Calculated properties

At the DFT (r2SCAN) level, GaAl2AsSb2 (P3m1) shows a unit-cell volume of 161.6 Å³ and a number of atoms in the cell of 6.

At the r2SCANh level, Zn2Zr3O8 (P6_3mc) shows a unit-cell volume of 324.7 Å³, a number of formula units Z of 2 and a volume per atom of 12.49 Å³.